Computed values

AcZrAsO2 in Cmcm / r2SCAN / V_zz at the As nucleus: -10.4 ×10²¹ V/m² / magnitude of the As quadrupole coupling constant: 78.1 MHz / position of the highest-frequency peak in the arsenic NQR spectrum: 39.1 MHz / V_zz at the O nucleus: -1.86 ×10²¹ V/m² / asymmetry parameter η of the O EFG tensor: 0.28
Cl6CuSnTl in P-31c / r2SCAN+rVV10 / V_zz at the Sn nucleus: 0.27 ×10²¹ V/m² / asymmetry parameter η of the Sn EFG tensor: 0.00 / V_zz at the Cl nucleus: 15.7 ×10²¹ V/m² / asymmetry parameter η of the Cl EFG tensor: 0.50 / magnitude of the Cl quadrupole coupling constant: 31.0 MHz / position of the highest-frequency peak in the chlorine NQR spectrum: 16.1 MHz
Hf3Pt4Ti in Pm / r2SCAN / V_zz at the Ti nucleus: 2.81 ×10²¹ V/m² / asymmetry parameter η of the Ti EFG tensor: 0.88 / magnitude of the Ti quadrupole coupling constant: 16.8 MHz / position of the highest-frequency peak in the titanium NQR spectrum: 3.30 MHz
Ca2Tl2N in P-3m1 / r2SCAN / V_zz at the N nucleus: 1.48 ×10²¹ V/m² / asymmetry parameter η of the N EFG tensor: 0.00 / magnitude of the N quadrupole coupling constant: 0.732 MHz / position of the highest-frequency peak in the nitrogen NQR spectrum: 0.549 MHz
AsCl6CuFr2 in Fm-3m / r2SCAN+rVV10 / V_zz at the Fr nucleus: 0.00 ×10²¹ V/m² / V_zz at the Cu nucleus: 0.00 ×10²¹ V/m² / V_zz at the As nucleus: 0.00 ×10²¹ V/m² / V_zz at the Cl nucleus: 17.9 ×10²¹ V/m² / asymmetry parameter η of the Cl EFG tensor: 0.00 / magnitude of the Cl quadrupole coupling constant: 35.4 MHz
CuInS8V4 in I-4m2 / r2SCAN / V_zz at the Cu nucleus: 1.15 ×10²¹ V/m² / asymmetry parameter η of the Cu EFG tensor: 0.00 / magnitude of the Cu quadrupole coupling constant: 6.10 MHz / position of the highest-frequency peak in the copper NQR spectrum: 3.05 MHz / V_zz at the In nucleus: 1.81 ×10²¹ V/m² / asymmetry parameter η of the In EFG tensor: 0.00
Al3CoGe2Nb3 in P-62m / r2SCAN / V_zz at the Ge nucleus: -3.92 ×10²¹ V/m² / asymmetry parameter η of the Ge EFG tensor: 0.00 / magnitude of the Ge quadrupole coupling constant: 18.6 MHz / position of the highest-frequency peak in the germanium NQR spectrum: 3.09 MHz
BiRh4Sn3 in Pm / r2SCAN / V_zz at the Bi nucleus: 20.3 ×10²¹ V/m² / asymmetry parameter η of the Bi EFG tensor: 0.48 / magnitude of the Bi quadrupole coupling constant: 207 MHz / position of the highest-frequency peak in the bismuth NQR spectrum: 33.8 MHz